DFT results

We ran r2SCAN+U on rhombohedral BaNi4O8 (space group No. 166) and found that its largest magnetic moment from the spin density integrated over an atomic sphere is 1.67 μ_B.
We ran DFT (r2SCAN) on CaSc4Pd5 (space group P4/mmm) and found that its electronic density of states at the Fermi level N(EF) is 0.53 per eV per atom.
When TbSF (space group P4/nmm) (at 600 K) is calculated with DFT (r2SCAN), the ω at 50% κph accumulation is 67 1/cm and the ω at 90% κph accumulation is 223 1/cm.
We ran r2SCAN shifted to the HSE06 gap on monoclinic K2HgSnO4 (space group No. 5) and found that its static index of refraction (electronic only) is 1.88, its optical dielectric constant is 3.52, its optical constant n at 589 nm is 1.94, its double refraction at long wavelengths is 0.152, its birefringence at 589 nm is 0.153 and its Abbe no. is 18.
When NiMnO2(OH) (space group Cmc21) is calculated with hybrid DFT (HSE06), the optical dielectric constant is 4.39, the index of refraction is 2.09, the birefringence magnitude is 0.271, the R (below Eg) is 0.125 and the high-frequency polarizability α∞ is 7.01 Å³ per formula unit.
When monoclinic In3NpCl6 (space group No. 14) is calculated with r2SCAN+U, the theoretical direct gap Eg^dir is 2.49 eV and the theoretical Eg^SOC is 2.19 eV.
We ran DFT (r2SCAN) on orthorhombic TiMnGe2 (space group No. 55) and found that its E_form of the lowest-energy stoichiometric antisite pair is 0.97 eV.
We ran r2SCAN+SOC on electron carriers in rhombohedral MgHfF6 (space group No. 148) (remark: The electrons are so heavy that they may hop rather than move in bands, which the calculation assumes) and found that its S (900 K, doping 1e+18 cm⁻³) is -951 uV/K, its S (900 K, doping 1e+19 cm⁻³) is -754 uV/K, its S (900 K, doping 1e+20 cm⁻³) is -556 uV/K and its S (900 K, doping 1e+21 cm⁻³) is -358 uV/K.
When rhombohedral Zn2Mg2SeTe3 (space group No. 160) (uniaxial strain ∥ [11-20]: +1%) is calculated with DFT (r2SCAN) (remark: without LO-TO splitting), the highest phonon wavenumber at q = 0 (without LO–TO splitting) is 290 1/cm.
We ran hybrid DFT (HSE06) on B on Ga's site next to a vacancy of As in zinc-blende GaAs (space group F-43m) (remark: B_Ga–v_As can rearrange into a lower defect; v_As can rearrange into a lower defect) and found that its binding energy of the complex (positive if bound) for Fermi energy at the valence band edge is 0.17 eV, its binding energy of the complex (positive if bound) for Fermi energy at mid-gap is 0.08 eV and its binding energy of the complex (positive if bound) for neutral pair from neutral constituents is 0.06 eV.
We ran hybrid DFT (HSE06) on the (110) surface of Y2MgMnO6 (space group C2/m) (ending in half a plane of Mg over O, from the bulk band edges) and found that its surface ionization potential is 5.54 eV.
When wadsleyite (Mg2SiO4) is calculated with DFT (r2SCAN), the E_f is -3.04 eV atom⁻¹. As measured, it has a formation enthalpy of -2142 kJ/mol, or -3.1715 eV/atom (β, 298 K).
When rhombohedral Mg2InSbO6 (space group No. 146) (for T = 300 K) is calculated with DFT (r2SCAN), the phononic part of the thermal conductivity is 12 W/mK, the isotopically pure lattice thermal conductivity is 12 W/mK, the polycrystalline lattice thermal conductivity (100 nm grain size) is 6.2 W/mK, the phonon thermal diffusivity is 4.2 mm²/s, the volumetric specific heat at constant volume is 2.75 MJ/(m³ K) and the anharmonic linewidth/frequency (heat-capacity-weighted, %) is 1.2.
When orthorhombic Tl2SnO3 (space group No. 62) is calculated with DFT (r2SCAN), the phonon free energy Fph(50 K) is 44 meV/atom, the phonon free energy Fph(100 K) is 39 meV/atom, the phonon free energy Fph(200 K) is 20 meV/atom, the phonon free energy Fph(298 K) is -9 meV/atom, the phonon free energy Fph(600 K) is -136 meV/atom and the phonon free energy Fph(1000 K) is -363 meV/atom.
When Zr2SnC MAX phase (space group No. 194) is calculated with DFT (r2SCAN), the CIELAB lightness L* is 75, the color coordinate a* is -1, the CIE 1976 b* coordinate is -2 and the CIELAB chroma C* is 2.
We ran DFT (r2SCAN) on a neutral O vacancy in RbGe3TaO9 (space group P-6c2) (site 6k at 0.4 0.26 0.25, O-rich) and found that its ΔEf without atomic relaxation is 4.38 eV and its variation of the total magnetic moment is 0.0 μ_B.